- monoclinic N4NbSc5 [C2/m, #12]: r2SCAN net moment 0.00 μB/formula unit
- rhombohedral B4Ga3O12Tl [R32, #155]: r2SCAN+rVV10 magnetic moment per formula unit 0.00 μB
- trigonal HfNbO6Y [P312, #149]: PBE net moment 0.00 μB/formula unit
- orthorhombic AlBaNi2 [Cmmm, #65]: r2SCAN net magnetic moment 0.00 μB per formula unit
- cubic AlCuIn4O8 [F-43m, #216]: r2SCAN net magnetic moment 0.21 μB per formula unit
- tetragonal MgPt4Zn3 [P4/mmm, #123]: r2SCAN net magnetic moment 0.00 μB per formula unit
- Heusler AlFe2Mn: PBE net magnetic moment 0.00 μB per formula unit
- monoclinic silver tetraiodobismuthate (AgBiI4) [P2/m, #10]: HSE06+D3 magnetic moment per formula unit 0.00 μB